Calculated properties

compound  space group  system  theory  quadrupole splitting (Au) [mm/s]
MgPdAuIn intermetallic  #216  197Au Mössbauer resonance  r²SCAN  0.00
PdAgAuIn intermetallic  #216  197Au Mössbauer resonance  r²SCAN  0.00